Computed values

formula & space group & theory & remark & result \\
\hline
Al$_7$NP$_3$As$_3$ & R3m & GGA-PBEsol & doubtful: the gap is so narrow that the bands may be inverted & hole mass (harmonic mean over directions) 0.270 m_e \\
Zn$_4$InSn & F$\bar{4}$3m & r²SCAN & - & field gradient Vzz (Zn) -2.79 ×10²¹ V/m²; field gradient's asymmetry (Zn) 0.00; quadrupole coupling size (Zn) 8.24 MHz; highest NQR line (Zn) 2.47 MHz; field gradient Vzz (In) 0.00 ×10²¹ V/m²; field gradient Vzz (Sn) 0.00 ×10²¹ V/m² \\
Li$_3$BiO$_4$ & P4$_2$/mnm & r²SCAN & - & electrons per atom (filled shells, Bi 6s) 1.0; band centre from the valence band top (filled shells, Bi 6s) -8.37 eV; electrons per atom (filled shells, Bi 6p) 1.1; band centre from the valence band top (filled shells, Bi 6p) -3.67 eV; electrons per atom (filled shells, O 2p) 5.1; band centre from the valence band top (filled shells, O 2p) -1.54 eV \\
YScInGaN4 & Pm & GGA-PBEsol & - & static dielectric constant 13.1 \\